formula & space group & system & theory & mean Te 3d5/2 core-level shift due to screening [eV] \\
\hline
Sb7Te13 & P-3m1 & element: Te & DFT-r2SCAN & 0.04 \\